r2SCAN predicts that TlTaWO6 in Imma has a magnetic moment of 0.00 μB/formula unit.